Task: estimate the DFT-r2SCAN result for K₆AuH₂F₃ in C2/m.
Answer: formation enthalpy -1.55 eV/atom